DFT results

LDA run on cubic zirconium(IV) carbide finished: cell volume = 100.0 Å³, number of atoms in the cell = 8, volume per atom = 12.50 Å³